DFT results

triclinic C26H12S8 (space group P-1) by HSE06+D3(BJ) => theoretical band gap 2.11 eV